crystal	space group	system	functional	defect acceptor level above the VBM (DD-RSH-CAM) [eV]	deepest defect level from the nearest band edge (DD-RSH-CAM) [eV]
thoreaulite (SnTa2O6)	-	Zr at the Ta position	the study of a defect in DD-RSH-CAM (with r2SCAN's lattice and size correction)	0.65	0.65
lithium platinum rhodium oxide LiPtRhO4	P2_1/m	N at the O position	the study of a defect in DD-RSH-CAM (on r2SCAN's structures)	0.96	0.96